Calculated properties

With r2SCAN+rVV10, we obtain for intermetallic SrLaBi (I4/mmm, No. 139) an intraband plasma frequency of 3.07 eV, a r.m.s. Fermi speed of 4.42 ×10⁵ m/s, a product of electrical resistivity ρ and carrier mean free path λ of 25.1 ×10⁻¹⁶ Ω m², a minimum plasma frequency of 0.72 eV, a maximum Drude plasma frequency of 3.72 eV and a resistivity × MFP along the best axis of 17.1 ×10⁻¹⁶ Ω m².